We ran revTPSS on SrPd2Sb in R-3m and found that its unit-cell volume (hexagonal axes, Z = 3) is 280.9 Å³.